LaCuSi [P63/mmc], electrons by HSE06 + SOC → peak relaxation-time-normalized power factor at 600 K 10 ×10¹⁰ W/(m K² s), peak relaxation-time-normalized power factor at 900 K 19 ×10¹⁰ W/(m K² s)
Sc₂TiZn₆ [P6/mmm] by MACE-MPA-0 (machine-learned potential) → average volume per atom 17 Å³ per atom
MgHgZn₂Te₄ [P3m1], under biaxial strain of -3% in the (0001) plane by PET-OMat-S (machine-learned potential) → strain energy Es 14.24 meV per atom, average in-plane stress (σxx + σyy)/2 (tensile > 0) -2.372 GPa
VTe2 [P-3m1] by rVV10 → lowest optical phonon frequency at Γ (imaginary shown as negative) 97.15 1/cm
Rh₆IrZn [P4/mmm] by r2SCAN → bulk modulus 264 GPa
GaAl2N3 [Cc] by r2SCAN → εs 9
HfNb₂N [P4/nmm] by r2SCAN → formation energy from the elements -0.9 eV/atom
Pd₆Au₂Zn [C2/m] by r2SCAN → shear modulus 46.2 GPa, Young's modulus (Y) 127 GPa, Poisson's ratio (μ) 0.38, ρ 13.2 g cm⁻³, bulk modulus −V(∂P/∂V) 172 GPa, universal anisotropy index A^U 1.4
orthorhombic SnS(100) covered by hexagonal SrAg₅(101̄0) by r²SCAN+rVV10 (remark: this method failed a lab check: work of separation) → separation work 0.93 J/m²
InGaAl2P3As [Cm] by r2SCAN → average volume per atom 22 Å³ per atom
β-LiAl by revPBE+D3 → average volume per atom 15 Å³ per atom
C₄H₁₆Cl₄N₂O₂Pd [P2₁/c] by HSE06 → calculated Eg (with SOC) 3.52 eV
Sc₆Ni₅ [Immm] by r2SCAN → average volume per atom 17 Å³ per atom
NiGa3O3 [P321] by r2SCAN (remark: the magnetic order is undecided) → maximum magnetic moment on an individual atom 0.08 μ_B, spontaneous magnetization 0.01 T, magnitude of the spin polarization at the Fermi level 8 %, energetic preference for ferromagnetism over the lowest-lying alternative ordering 1 meV per magnetic atom
Mo₂FeCoIr₄ [Pmmm], SL with (m, n) = (1, 1) by PBEsol → bulk modulus 342 GPa
CsCdP₃O₉ [Pnma], absolute temperature 300 K by r2SCAN → cubic anharmonic force as a percentage of the harmonic force at classical thermal displacements 13
Cd3BeTe4 [I-42m] by r²SCAN + SOC → intrinsic thermopower at 900 K -499 μV K⁻¹
EuZn₂P₂ [P3̄m1] by r²SCAN0 → average volume per atom 20 Å³ per atom
EuCd₂As₂ [P3̄m1] by r²SCAN+rVV10 → electric field gradient Vzz at As -0.32 ×10²¹ V/m², arsenic electric field gradient (EFG) asymmetry parameter 0.00, modulus of the arsenic nuclear quadrupole coupling e²Qq/h 2.39 MHz, highest-frequency As NQR line 1.20 MHz
Re₂S₂TeSe [Imm2] by rev-vdW-DF2 → formation energy from the elements -0.5 eV/atom
CuTiF₆(001) slab [P1̄], outermost layer half a layer of Cu, subsurface 3 F by r2SCAN → mean in-plane tensile surface stress -0.1 N/m
ε-Ti₂N(110) slab by PBEsol → surface energy 2.6 J/m²
Hf3TiSi4 [Pm] by r2SCAN → small-sphere absorption in water over the 400–700 nm range 14 μm²/μm³, small-sphere absorption in water over the 700–1350 nm range 4.9 μm²/μm³
CuMnBiSe₃(100) slab [P2₁/m], 15.1 Å thick film by HLE16 (remark: not the ground state) → highest spin magnetic moment among all atomic sites 4.556 μ_B